Computed values

crystal; symmetry; method; result
BaAg5; P6/mmm; r2SCAN; "distance to the convex hull 0.0 meV per atom; atomization energy per atom 2.89 eV/atom; Fermi-level density of states 0.55 per eV per atom; Sommerfeld parameter γ from the bare DOS at EF 7.86 mJ/(mol K²); crystal density 8.25 g/cm³"
Ba2AgAu2; C2/m; r2SCAN; "distance to the convex hull 14 meV per atom; atomization energy per atom 3.41 eV/atom; Fermi-level density of states 0.50 per eV per atom; Sommerfeld parameter γ from the bare DOS at EF 5.95 mJ/(mol K²); crystal density 8.30 g/cm³; DFT+SOC formation energy -0.642 eV/atom"
TiCo2Pd; P4/mmm; r2SCAN; "distance to the convex hull 60 meV per atom; atomization energy per atom 4.85 eV/atom; Fermi-level density of states 0.48 per eV per atom; Sommerfeld parameter γ from the bare DOS at EF 4.56 mJ/(mol K²); crystal density 8.79 g/cm³"
Sr2MgPd3Zn4; P-4m2; r2SCAN; "distance to the convex hull 56 meV per atom; atomization energy per atom 2.83 eV/atom; Fermi-level density of states 0.43 per eV per atom; Sommerfeld parameter γ from the bare DOS at EF 10.2 mJ/(mol K²); crystal density 6.35 g/cm³"
Y3Zn2Al3; Cmcm; r2SCAN; "distance to the convex hull 7 meV per atom; atomization energy per atom 3.76 eV/atom; Fermi-level density of states 0.46 per eV per atom; Sommerfeld parameter γ from the bare DOS at EF 8.64 mJ/(mol K²); crystal density 4.61 g/cm³"
SrPt3As; P4mm; r2SCAN; "distance to the convex hull 27 meV per atom; atomization energy per atom 5.12 eV/atom; Fermi-level density of states 0.62 per eV per atom; Sommerfeld parameter γ from the bare DOS at EF 7.25 mJ/(mol K²); crystal density 12.83 g/cm³; DFT+SOC formation energy -0.742 eV/atom"
Y2NiIn8; P4/mmm; r2SCAN; "distance to the convex hull 0.0 meV per atom; atomization energy per atom 3.36 eV/atom; Fermi-level density of states 0.38 per eV per atom; Sommerfeld parameter γ from the bare DOS at EF 10.0 mJ/(mol K²); crystal density 7.57 g/cm³"
W2MoMn5B2; P4/mbm; r2SCAN; "distance to the convex hull 171 meV per atom; atomization energy per atom 5.07 eV/atom; Fermi-level density of states 0.58 per eV per atom; Sommerfeld parameter γ from the bare DOS at EF 13.6 mJ/(mol K²); crystal density 10.99 g/cm³; DFT+SOC formation energy -0.055 eV/atom"